compound, space group, method, result
Mn₃Fe₄V₆O₂₄, #2, r2SCAN+U, splitting between the top valence band and the next same-spin band 0.02 eV
Ge₄Se₃Te, #160, HSE, computed smallest valence-to-conduction band gap at the same k-point 1.365 eV